DFT results

r2SCAN predicts that rhombohedral KNa2HgF6 (space group R3, No. 146) has a Curie point of 19 K, a mean-field critical temperature of 24 K, a Weiss temperature θ_W of 24 K and a spin wave (SW) bandwidth W_SW of 17 meV. r2SCAN+U gives tetragonal MnSnMoO6 (space group P4_2nm, No. 102) a Curie point of 198 K, a mean-field critical temperature of 342 K, a Weiss temperature θ_W of 182 K, a spin wave (SW) bandwidth W_SW of 226 meV, a spin-wave stiffness coefficient of 121 meV Å² and an exchange stiffness constant of 2.4 pJ/m. r2SCAN gives tetragonal Y4Mg3Ni (space group P4/mmm, No. 123) a Curie point of 31 K, a mean-field critical temperature of 51 K, a Weiss temperature θ_W of 51 K and a spin wave (SW) bandwidth W_SW of 254 meV. r2SCAN predicts that HfNi4Pd (space group F-43m) has a Curie point of 122 K, a mean-field critical temperature of 179 K, a Weiss temperature θ_W of 179 K and a spin wave (SW) bandwidth W_SW of 475 meV. r2SCAN+U predicts that Li2NiCoF6 (space group R3) has a Curie point of 43 K, a mean-field critical temperature of 61 K, a Weiss temperature θ_W of -56 K, a spin wave (SW) bandwidth W_SW of 16 meV, a spin-wave stiffness coefficient of 139 meV Å² and an exchange stiffness constant of 0.55 pJ/m. r2SCAN predicts that V5Ru2Rh (space group I4/mmm) has a Curie point of 453 K, a mean-field critical temperature of 745 K, a Weiss temperature θ_W of -611 K and a spin wave (SW) bandwidth W_SW of 725 meV. r2SCAN gives monoclinic TlMnTc2O8 (space group C2/m, No. 12) a Curie point of 85 K, a mean-field critical temperature of 138 K, a Weiss temperature θ_W of 138 K and a spin wave (SW) bandwidth W_SW of 33 meV. r2SCAN+U gives triclinic V2O3F2 (space group P-1, No. 2) a Curie point of 121 K, a mean-field critical temperature of 220 K, a Weiss temperature θ_W of 217 K, a spin wave (SW) bandwidth W_SW of 212 meV, a spin-wave stiffness coefficient of 126 meV Å² and an exchange stiffness constant of 1.3 pJ/m. r2SCAN+rVV10 gives C6H10MnN8O (space group P-1) a Curie point of 80 K, a mean-field critical temperature of 184 K and a Weiss temperature θ_W of -191 K. r2SCAN predicts that trigonal Sr3Mn2WO9 (space group P-3m1, No. 164) has a Curie point of 335 K, a mean-field critical temperature of 712 K, a Weiss temperature θ_W of 712 K and a spin wave (SW) bandwidth W_SW of 187 meV. r2SCAN+U gives TlCr(SO4)2 (space group P-3) a Curie point of 3.9 K, a mean-field critical temperature of 8.1 K, a Weiss temperature θ_W of 8.1 K and a spin wave (SW) bandwidth W_SW of 2.1 meV. r2SCAN predicts that trigonal CaZrRuO6 (space group P-31c, No. 163) has a Curie point of 224 K, a mean-field critical temperature of 286 K, a Weiss temperature θ_W of 286 K and a spin wave (SW) bandwidth W_SW of 101 meV. r2SCAN predicts that cubic CuRuO3 (space group Im-3, No. 204) has a Curie point of 314 K, a mean-field critical temperature of 491 K, a Weiss temperature θ_W of 165 K and a spin wave (SW) bandwidth W_SW of 418 meV. r2SCAN+U gives orthorhombic MnV2SbO8 (space group Cmmm, No. 65) a Curie point of 252 K, a mean-field critical temperature of 374 K, a Weiss temperature θ_W of 244 K, a spin wave (SW) bandwidth W_SW of 212 meV, a spin-wave stiffness coefficient of 157 meV Å² and an exchange stiffness constant of 3.1 pJ/m. r2SCAN gives CsCl-type VMn (remark: may be wrong, to judge by measurements) a Curie point of 2790 K, a mean-field critical temperature of 3780 K, a Weiss temperature θ_W of -7620 K and a spin wave (SW) bandwidth W_SW of 922 meV. r2SCAN gives cubic Ra2LaIrO6 (space group Fm-3m, No. 225) a Curie point of 261 K, a mean-field critical temperature of 332 K, a Weiss temperature θ_W of 332 K and a spin wave (SW) bandwidth W_SW of 118 meV. r2SCAN predicts that MnCoAs2 (space group Pnnm) has a Curie point of 675 K, a mean-field critical temperature of 877 K, a Weiss temperature θ_W of 577 K and a spin wave (SW) bandwidth W_SW of 689 meV. r2SCAN gives tetragonal Ni4Al (space group I4/m, No. 87) a Curie point of 198 K, a mean-field critical temperature of 256 K, a Weiss temperature θ_W of 256 K and a spin wave (SW) bandwidth W_SW of 567 meV. r2SCAN gives trigonal Ba3YIr2O9 (space group P-3m1, No. 164) a Curie point of 329 K, a mean-field critical temperature of 701 K, a Weiss temperature θ_W of 701 K and a spin wave (SW) bandwidth W_SW of 616 meV. r2SCAN+U+rVV10 gives triclinic V3SeI7 (space group P1, No. 1) a Curie point of 62 K, a mean-field critical temperature of 138 K, a Weiss temperature θ_W of 136 K, a spin wave (SW) bandwidth W_SW of 65 meV, a spin-wave stiffness coefficient of 52 meV Å² and an exchange stiffness constant of 0.35 pJ/m. r2SCAN+U gives triclinic Ca2Cr2O7 (space group P-1, No. 2) a Curie point of 18 K, a mean-field critical temperature of 89 K, a Weiss temperature θ_W of 83 K, a spin wave (SW) bandwidth W_SW of 98 meV, a spin-wave stiffness coefficient of 20 meV Å² and an exchange stiffness constant of 0.12 pJ/m. r2SCAN predicts that tetragonal Ti3Mn2Ir (space group P4/mmm, No. 123) has a Curie point of 476 K, a mean-field critical temperature of 590 K and a Weiss temperature θ_W of 590 K. r2SCAN+U predicts that trigonal RaCo2F6 (space group P-31m, No. 162) has a Curie point of 2.6 K, a mean-field critical temperature of 7.6 K, a Weiss temperature θ_W of 7.6 K and a spin wave (SW) bandwidth W_SW of 2.7 meV. r2SCAN+U gives tetragonal LiTl2MnF6 (space group I4/mmm, No. 139) a Curie point of 1.6 K, a mean-field critical temperature of 2.4 K, a Weiss temperature θ_W of 2.4 K, a spin wave (SW) bandwidth W_SW of 0.91 meV, a spin-wave stiffness coefficient of 1.3 meV Å² and an exchange stiffness constant of 0.01 pJ/m.